First-principles data

| crystal | space group | system | theory | remark | result |
|---|---|---|---|---|---|
| GeTe | Pnma, #62 | at 600 K | r2SCAN+rVV10 | - | median speed (heat carriers along the worst direction) 0.89 km/s; median lifetime (heat carriers along the worst direction) 6.7 ps |
| L21 Ru2VSi | - | at 5 GPa | LDA | not the ground state | lowest optical phonon at the zone centre (negative if imaginary) 236.9 cm⁻¹ |
| HgK3F7 | Cm, #8 | - | HSE | - | sizes of the largest moments within atomic spheres (Hg) 0.52 μB; sizes of the largest moments within atomic spheres (F) 0.34 μB |
| Heusler SnTiCo2 | Fm-3m, #225 | - | PBEsol+Gutzwiller | - | mass enhancement by the Gutzwiller approximation 1.23; electronic heat capacity coefficient γ by the Gutzwiller approximation, per formula unit 12.4 mJ/(mol K²); root-mean-square local moment along one axis by the Gutzwiller approximation, on the most magnetic site 1.49 μB |